{"compound": "trifluoroborane", "space_group": "P41212, tetragonal", "method": "r2SCAN+D4", "ΔE vs. competing phases [meV per atom]": -552}
{"compound": "SrSc2S4", "space_group": "P2/m", "method": "r2SCAN meta-GGA", "G [GPa]": 36.8, "elastic modulus (E) [GPa]": 91}
{"compound": "rock-salt scandium monosulphide", "method": "DFT (PBEsol)", "K_0 [GPa]": 111}
{"compound": "Ge2STe", "space_group": "R3m, rhombohedral", "system": "(0001)-plane biaxial strain: +1.5%", "method": "rev-vdW-DF2", "cell parameter a [angstrom]": 4.072, "cell parameter along the c axis [angstrom]": 20.16, "mass density [g/cm³]": 5.248, "avg. NN distance r_NN [angstrom]": 2.731, "distance from sulfur to the closest atom in its first coordination shell [angstrom]": 2.629, "longest S bond length in the first coordination shell [angstrom]": 2.629}